First-principles data

Li$_3$Sr$_3$Al$_2$P$_2$ in #160 by r2SCAN -> net moment per formula unit 0.64 μB
CsCuSe in #63 by PBEsol -> net moment per formula unit 0.00 μB
BaC$_2$O$_5$ in #15 by HSE06 -> net moment per formula unit 0.00 μB
ceria (CeO$_2$) by HSE06 -> net moment per formula unit 0.00 μB
Ba$_{35}$BeO$_{36}$ in #156 by r²SCAN0 -> net moment per formula unit 0.00 μB
Ti$_5$C$_4$H in #156 by r2SCAN -> net moment per formula unit 0.00 μB
Ba$_3$FeNb$_2$O$_9$ in #164 by MS0 (remark: other calculations of this phase find no net moment) -> net moment per formula unit 4.00 μB
Ni2O3 in C2/m by r²SCAN+U -> net moment per formula unit 3.0 μB
V$_5$Cr in #164 by r2SCAN -> net moment per formula unit 0.58 μB
Tl$_3$NbO$_4$ in #147 by r2SCAN -> net moment per formula unit 0.00 μB
CaFeO2 in P4/mmm by r²SCAN+rVV10 (remark: other calculations of this phase find no net moment) -> net moment per formula unit 3.50 μB
MgCo in #123 by LDA -> net moment per formula unit 1.01 μB
Y$_2$ScTiO$_6$ in #148 by mBJ (remark: another spin order may be lower) -> net moment per formula unit 1.0 μB
C14 MoBe$_2$ by r²SCAN+rVV10 -> net moment per formula unit 0.00 μB
Ba$_6$Ga$_5$N in #167 by r2SCAN -> net moment per formula unit 0.00 μB
Sr$_2$MnPbTe$_4$ in #10 by PBEsol+SOC (remark: another spin order may be lower) -> net moment per formula unit 5.00 μB
USi$_3$ in #221 by RPBE -> net moment per formula unit 0.00 μB
HgBeSe$_2$ in #122 by HSE06 -> net moment per formula unit 0.00 μB
MnCr2SnO6 in R3 by PBEsol -> net moment per formula unit 1.0 μB
Ge2TeSe in R3m by HSE06+D3 -> net moment per formula unit 0.00 μB
HgIrBr$_6$ in #12 by r²SCAN+rVV10 -> net moment per formula unit 0.00 μB
TlCuTe in #62 by r²SCAN+rVV10 -> net moment per formula unit 0.00 μB
ZnBe$_2$Se$_3$ in #36 by r²SCAN+rVV10 -> net moment per formula unit 0.00 μB
alpha-BiB$_3$O$_6$ in #5 by HSE06 -> net moment per formula unit 0.00 μB